We ran PBEsol, at 300 K with vibrations on tetragonal WSrKCsO<sub>5</sub> in P4/nmm and found that its PBEsol volume at 300 K including vibrational effects is 17.53 Å^3/atom.
We ran PBEsol, at 300 K with vibrations on Zr5Ge3C in P63/mcm and found that its PBEsol volume at 300 K including vibrational effects is 17.44 Å^3/atom.
We ran PBEsol, at 300 K with vibrations on Zr3Nb2Si3C in P63/mcm and found that its PBEsol volume at 300 K including vibrational effects is 15.81 Å^3/atom.
When trigonal Y<sub>3</sub>ZrC<sub>2</sub>H<sub>4</sub> in P-3m1 is calculated with PBEsol, at 300 K with vibrations, the PBEsol volume at 300 K including vibrational effects is 12.78 Å^3/atom.
When rhombohedral Zr<sub>6</sub>N in R-3 is calculated with PBEsol, at 300 K with vibrations, the PBEsol volume at 300 K including vibrational effects is 19.99 Å^3/atom.